We ran DFT (r2SCAN) on SrAg3Zn (space group P63/mmc) and found that its cell volume V is 220.3 Å³ and its number of formula units Z is 2.
We ran DFT-PBEsol on Na2AcLuSe4 (space group P2/m) and found that its cell volume V is 215.3 Å³ and its number of atoms in the cell is 8.